According to the study of a defect in HSE06 (with r2SCAN+rVV10's lattice and size correction), a P substitutional on C in hexagonal C$_{6}$O$_{3}$N$_{6}$ [P6$_{3}$/m] has a HSE06 donor ionization energy of 1.25 eV, a HSE06 acceptor ionisation energy of the defect, measured from the top of the valence band of 3.28 eV and a HSE06-calculated depth ΔE of the deepest defect level from the closer of E$_{c}$ and E$_{v}$ of 1.25 eV.